Computed values

- C₁₂H₁₁NO₂S in P-1: r2SCAN+rVV10 m_e* (19° from [101]) 3.3 m0, m_e* at 26° from the (010) plane normal 6.1 m0, m_e* (6° from [11−1]) 8.9 m0
- TiNb₆Mo₃ in P2₁/m: DFT (r2SCAN) plasma frequency ω_p 4.23 eV, RMS Fermi velocity 3.54 ×10⁵ m/s, ρ_0λ product 11.1 ×10⁻¹⁶ Ω m², minimum plasma energy ħω_p 4.09 eV, largest intraband plasma frequency 4.35 eV, ρλ product along the best axis 10.5 ×10⁻¹⁶ Ω m²
- zinc metavanadate in Pbcn, vanadium interstitial, growth conditions giving the lowest defect formation energy: r2SCAN with HSE06 band edges (remark: further charges may be stable) E_form at the VBM (q = -1) 5.98 eV
- FrRb2VTe4 in I-42m, on the lattice of FrRb2TaTe4: DFT (PBEsol) m_e* 0.88 m0